Simulation summary

Task: estimate the r2SCAN result for Mn4ZnC2P (P-6m2).
Answer: mean interband ε2 from 800 to 2500 nm 26

Q: What does HSE06 give for V3Nb5 (P4/mmm, #123)?
A: The lowest optical phonon at the zone centre (negative if imaginary) is -55.37 cm⁻¹.